DFT results

- La7GeBi2N2 (I4/mmm, #139): r2SCAN+rVV10 energy above hull 30 meV/atom, cohesive energy 5.20 eV/atom, states at Fermi level 0.75 per eV per atom, unenhanced Sommerfeld coefficient 21.4 mJ/(mol K²), density 7.42 g/cm³, formation energy with spin-orbit coupling -1.165 eV/atom